| Compound | Symmetry | Method | Result |
|---|---|---|---|
| K₂YBiSe₃S | Pm | DFT-PBEsol | cell volume V (Z = 1) 225.5 Å³ |
| Nb₃Au | P4/mmm | PET-OMAD-S (machine-learned potential) | unit cell volume (4 atoms) 69.51 Å³ |
| Nb3CuAu2Zn6 | Cmmm | BEEF-vdW | unit cell volume 384.4 Å³; number of formula units Z 2; volume per atom 16.02 Å³ |
| HfMoSi₂C₄ | P3m1 | MS-PBEl | conventional cell volume 99.17 Å³; number of atoms in the cell 8 |